1. BaCa<sub>3</sub>Pt<sub>6</sub>Cu<sub>2</sub> (R3m, No. 160): r²SCAN unit cell volume (hexagonal axes) 674.7 Å³, number of formula units Z 3
2. CePtAl<sub>4</sub>Si<sub>2</sub> (P4/mmm, No. 123): r²SCAN unit cell volume 145.0 Å³, number of formula units Z 1